First-principles data

monoclinic CaLa$_{5}$Te$_{6}$ (space group C2/m); r2SCAN+rVV10; elastic modulus c$_{11}$: 91.6 GPa; elastic modulus c$_{12}$: 31.3 GPa; elastic modulus c$_{13}$: 48.1 GPa; elastic modulus c$_{22}$: 91.5 GPa; elastic modulus c$_{23}$: 48.3 GPa; elastic modulus c$_{33}$: 73.8 GPa
orthorhombic KTlCuCl$_{3}$ (space group Cmcm); r2SCAN+rVV10; effective electron mass in the c direction: 0.42 m₀; electron m* (∥ a): 0.46 m₀; electron effective mass along the b axis: 0.79 m₀